First-principles data

According to r2SCAN meta-GGA, Mg4Zn3Ga4 [P2/m] has a wavelength at the reflectance minimum of 660 nm and a reflectivity at the dip of 75 %.
At the r2SCAN meta-GGA level, Sc2PdZn [Fm-3m] shows a bulk modulus K of 101 GPa.
At the r2SCAN+rVV10 level, La4GeP2 [Cmcm] shows a nearest-neighbour bond length d(La–P) of 2.88 Å and a nearest-neighbour bond length d(La–Ge) of 3.05 Å.
According to r2SCAN meta-GGA, CrCoRuSi [F-43m] has an unscreened Drude ħω_p of 2.56 eV, a lowest-energy plasmon of 19.85 eV, a solar absorptance αs (opaque) of 49 %, a T_vis of a 10 nm film of 17 % and an average imaginary part of the interband relative permittivity (800–2500 nm) of 19.
At the HSE06 hybrid DFT level, TaVCSe2 [P3m1] shows a largest magnitude of the magnetisation integrated over one V-centred atomic sphere of 0.80 Bohr magnetons.
At the r2SCAN+rVV10 level, FrCuPuS3 [Cmcm] shows a hole effective density of states (Nv) at 300 K of 1e+20 cm^-3, a splitting between the top valence band and the next same-spin band of 0.20 eV and an absolute VBM↑–VBM↓ separation of 0.39 eV.
At the r2SCAN+rVV10 level, ordered MgS0.5Se0.25Te0.25 [I-42m] shows a volume per atom of 25.8 Å³/atom.
According to r2SCAN with spin–orbit coupling, HfVSe4 [C2/m] has a μ₀M_spin of 0.09 T.
According to r2SCAN meta-GGA, CoPtNiSi3 [Pmm2] (+0.5% biaxial strain parallel to (100)) has a longest Ni bond length in the first coordination shell of 2.513 Å and a perpendicular strain ε⊥ along the (100) normal of -0.843 %.
According to r2SCAN+rVV10 with HSE06 band edges, interstitial H in zinc-blende CdTe [F-43m] has a transition level ε(+1/-1) measured from the VBM of 1.15 eV and a transition level ε(+1/-1) measured down from the CBM of 0.42 eV.
According to r2SCAN+rVV10, CaB2O4(001) [Pbcn] grown on Al2O3(0001) [R-3c] has a work of separation of 0.963 J m-2, a minimum interfacial distance of 1.82 Å and a potential step due to the interface dipole of -0.482 eV.
According to r2SCAN meta-GGA, Sr3Pd2Au3 [Cmcm] has an ε2^inter(0.5 eV) of 54, an ε2^inter(0.75 eV) of 38, an ε2^inter(1 eV) of 22, an ε2^inter(1.25 eV) of 13, an ε2^inter(1.5 eV) of 13 and an ε2^inter(2 eV) of 10.